With r2SCAN with HSE06 band edges, we obtain for erbium replacing zinc (Er_Zn) in orthorhombic Mg2ZnSe2S (Cmc21) (in the growth limit that most favours this defect) (remark: further charges may be stable) a formation energy (EF = Eg/2) of 0.68 eV.